First-principles data

At the r2SCAN+U level, MnGaTaO6 (P42nm) (calculated at 600 K) shows a lattice thermal conductivity of 4.9 W/m·K, a lattice thermal conductivity κ_pure of isotopically pure material of 4.9 W/m·K, a lattice thermal conductivity at a grain size of 100 nm of 3.7 W/m·K, a thermal diffusivity of the lattice of 1.3 mm²/s, a CV of 3.67 MJ/(m³ K) and a heat-capacity-weighted mean anharmonic linewidth relative to frequency (%) of 4.0.

At the HSE06 level, BiSbSe3 (Cm) shows a calculated band gap of 0.98 eV.

When Ta2N (phase not stated) is measured, the band gap is 0 eV (metallic, no gap). At the HSE06 level, hexagonal tantalum heminitride (P-31m) shows a calculated band gap of 0.00 eV.

According to r2SCAN, Sr4IrSn8 (Pmm2) has an electronic density of states at the Fermi level N(EF) of 0.46 per eV per atom.

According to r2SCAN, Sc6PtP2S3 (C2/m) has a C_abs/V of a small sphere in water (400–700 nm) of 18 μm²/μm³ and a C_abs/V of a small sphere in water (700–1350 nm) of 12 μm²/μm³.

According to r2SCAN, LaRhPdIn (P-6m2) has a Drude plasma energy ħΩ_p of 3.88 eV, a root-mean-square Fermi velocity of 4.94 ×10⁵ m/s, a ρ0 × λ of 16.7 ×10⁻¹⁶ Ω m², a smallest principal plasma frequency of 2.93 eV, a largest principal value of ωp of 4.27 eV and a ρλ along the most favorable axis of 14.2 ×10⁻¹⁶ Ω m².

At the r2SCAN level, Li2SrCl4 (I-42d) shows a 3p-projected electron count per Cl site in the occupied bands of 5.8 and a chlorine 3p band centre (filled states only, valence band top at zero) of -1.14 eV.

At the r2SCAN level, ScCoRhIn (F-43m) (remark: metallic, and in good metals electrons carry most of the heat) shows a ratio of bulk to shear moduli (K/G) of 2.00, a longitudinal wave speed cL of 5.12 km/s, a speed of sound (transverse waves) of 2.80 km/s, an average sound velocity of 3.13 km/s, a Debye temperature θD of 370 K and a minimum phonon thermal conductivity of 0.94 W/m·K.

According to PET-OMat-S (machine-learned potential), Mn2TiS4 (Cm) has a lowest Γ-point phonon frequency excluding acoustic modes (imaginary reported as negative) of 135.1 cm⁻¹.

At the r2SCAN+rVV10 level, CaMn2Bi2 (P-3m1) (calculated at 300 K) shows a frequency at 50% cumulative lattice thermal conductivity of 41 cm⁻¹ and a frequency at 90% cumulative lattice thermal conductivity of 69 cm⁻¹.

According to r2SCAN+rVV10, C4H10N8O6Sr (P-1) has an enthalpy of formation of -0.63 eV/atom.

At the r2SCAN level, SrPdZnGa2 (I-4m2) shows a Sr 4d partial density of states at the Fermi level per eV per Sr atom of 0.65, a Pd 4d partial density of states at the Fermi level per eV per Pd atom of 0.29, a Zn 3d partial density of states at the Fermi level per eV per Zn atom of 0.015, a Ga 4s partial density of states at the Fermi level per eV per Ga atom of 0.061 and a Ga 4p partial density of states at the Fermi level per eV per Ga atom of 0.69.